Simulation summary

At the r2SCAN level, Ba3B6O11(OH)2 [Pc] shows an effective mass of holes in the a direction of 0.87 mₑ and a mh* along c of 22 mₑ.